Simulation summary

DFT-r2SCAN run on PuGa3 (space group P63/mmc) finished: formation energy from the elements = -0.5 eV/atom
DFT-r2SCAN run on Ti2VN3 (space group P-3m1) finished: formation energy from the elements = -1.7 eV/atom
r2SCAN+rVV10 run on TlSbSe₂ (space group C2/c, No. 15) finished: formation energy from the elements = -0.4 eV/atom
DFT-PBEsol run on Zr2SnGeO8 (space group Cmmm) finished: formation energy from the elements = -2.6 eV/atom
MS-B86bl run on Ir₂CuAl (space group P4mm, No. 99) finished: formation energy from the elements = -0.2 eV/atom
DFT-r2SCAN run on MoO₂ (space group Pnma, No. 62) finished: formation energy from the elements = -2.1 eV/atom [experiment: MoO2 (P21/c): formation enthalpy -588.9 kJ/mol (298 K)]
DFT-r2SCAN run on BaPd₃Si₂ (space group C2/m, No. 12) finished: formation energy from the elements = -0.7 eV/atom
DFT-r2SCAN run on ternary skutterudite Co₂Sn₃Se₃ finished: formation energy from the elements = -0.3 eV/atom
DFT-r2SCAN run on Ru₂PtAl₃ (space group P4/mmm, No. 123) finished: formation energy from the elements = -0.9 eV/atom
RPA@PBEsol run on Au3Si (space group Pm-3m) (remark: doubtful: it includes the strain energy of another functional's geometry) finished: formation energy from the elements = 0.2 eV/atom
DFT-r2SCAN run on BaAu6Sb4 (space group P-6) finished: formation energy from the elements = -0.2 eV/atom
DFT-r2SCAN run on Ni₄Pd₄Te (space group I4/mmm, No. 139) finished: formation energy from the elements = 0.0 eV/atom
HSE06+D3 run on delta-LiV₂O₅ (space group Cmcm, No. 63) finished: formation energy from the elements = -2.4 eV/atom
DFT-r2SCAN run on Zr₃AlO (space group Cmcm, No. 63) finished: formation energy from the elements = -1.4 eV/atom
DFT-r2SCAN run on Li4HfRuO6 (space group C2) finished: formation energy from the elements = -2.3 eV/atom
r2SCAN+rVV10 run on Ti₂O₃(SO₄) (space group C2, No. 5) finished: formation energy from the elements = -2.5 eV/atom